First-principles data

| compound | symmetry | theory | remark | intrinsic carrier concentration at 300 K [per cm³] | intrinsic carrier concentration at 600 K [per cm³] | intrinsic carrier concentration at 900 K [per cm³] |
|---|---|---|---|---|---|---|
| Cu2ZnSnSe2S2 | Fmm2, #42 | r²SCAN with spin–orbit coupling | The undoped crystal's own electrons and holes change the coefficient by 10 μV/K or more up to 10¹⁸ per cm³ at 300 K, up to 10¹⁹ at 600 K and up to 10²⁰ at 900 K, and the second set's often at heavier doping and lower temperature too. Those values, of which some even have their sign reversed, hang on the gap, and on giving electrons and holes the same relaxation time. r2SCAN usually makes a gap too narrow. HSE06 gives these bands a gap of 0.82 eV | 2.2e+17 | 3.2e+18 | 1.4e+19 |